{"formula": "Bi2Ge4O11", "sg": "P42/m", "xc": "r²SCAN", "total spin moment [μB per formula unit]": 0.00}